First-principles data

Within r2SCAN, melt-quenched amorphous FeCoP (atomic ratio Fe:Co:P = 63:26:11) (remark: a learned potential made the glass) is found to have a vibrational entropy at 300 K of 3.50 k_B per atom and a zero-point energy of 38.2 meV/atom.
Within r2SCAN, Mg4ZrN4 (P-1, triclinic) is found to have a vibrational entropy (50 K) of 4.5 J/(mol K), a vibrational entropy (100 K) of 26.1 J/(mol K), a vibrational entropy (200 K) of 90.0 J/(mol K), a vibrational entropy (298 K) of 149.4 J/(mol K), a vibrational entropy (600 K) of 283.5 J/(mol K) and a vibrational entropy (1000 K) of 392.4 J/(mol K).
Within r2SCAN+U, MnTi2SbO8 (Cmmm, orthorhombic) is found to have an isochoric heat capacity (50 K) of 19 J/(mol K), an isochoric heat capacity (100 K) of 73 J/(mol K), an isochoric heat capacity (200 K) of 167 J/(mol K), an isochoric heat capacity (298 K) of 220 J/(mol K), an isochoric heat capacity (600 K) of 274 J/(mol K) and an isochoric heat capacity (1000 K) of 289 J/(mol K).
Zr8NiCu3 (P4/mmm, tetragonal) was studied in r2SCAN, where its energy above hull equals 15 meV/atom, its cohesive energy equals 5.31 eV/atom, its states at Fermi level equals 0.52 per eV per atom, its unenhanced Sommerfeld coefficient equals 14.9 mJ/(mol K²) and its density equals 7.09 g/cm³.
MgB2O4 (C2/c) was studied in r2SCAN, harmonic, at constant volume, where its harmonic heat capacity at 298 K by r2SCAN equals 91.7 J/(mol K).
ScBiSe3 (P2_1/m, monoclinic) was studied in r2SCAN, where its lowest optical phonon at the zone centre (negative if imaginary) equals 36.05 cm⁻¹, its mean linear thermal expansion coefficient at 300 K equals 10.56 10⁻⁶/K, its mean Grüneisen parameter at 300 K equals 0.519, its heat capacity at constant pressure at 300 K equals 120.55 J/(mol K) and its entropy at 298.15 K equals 204.65 J/(mol K).
TiW5Cu2 (P-4m2, tetragonal) was studied in PBEsol+DMFT, where its electronic heat capacity coefficient γ equals 23.240 mJ/(mol K²).
Within r2SCAN, Sc2AuGe2 (P4/mbm, tetragonal) is found to have an energy above hull of 44 meV/atom, a cohesive energy of 4.63 eV/atom, a states at Fermi level of 0.46 per eV per atom, an unenhanced Sommerfeld coefficient of 5.45 mJ/(mol K²), a density of 7.77 g/cm³ and a formation energy with spin-orbit coupling of -0.795 eV/atom.
Ca2ZnSb2 (Ibam, orthorhombic) was studied in r2SCAN+rVV10, where its vibrational entropy (50 K) equals 26.5 J/(mol K), its vibrational entropy (100 K) equals 77.0 J/(mol K), its vibrational entropy (200 K) equals 150.5 J/(mol K), its vibrational entropy (298 K) equals 197.5 J/(mol K), its vibrational entropy (600 K) equals 283.0 J/(mol K) and its vibrational entropy (1000 K) equals 346.5 J/(mol K).
Within r2SCAN+rVV10, SnP2Se6 (R3, rhombohedral) is found to have a vibrational entropy (50 K) of 51.3 J/(mol K), a vibrational entropy (100 K) of 128.7 J/(mol K), a vibrational entropy (200 K) of 243.0 J/(mol K), a vibrational entropy (298 K) of 322.2 J/(mol K), a vibrational entropy (600 K) of 470.7 J/(mol K) and a vibrational entropy (1000 K) of 584.1 J/(mol K).
Within PBEsol+DMFT, Ti3RuPd4 (P4/mmm, tetragonal) is found to have an electronic heat capacity coefficient γ of 11.888 mJ/(mol K²).
SrCo4P3 (P4/mmm, tetragonal) was studied in PBEsol+DMFT, where its electronic heat capacity coefficient γ equals 9.760 mJ/(mol K²).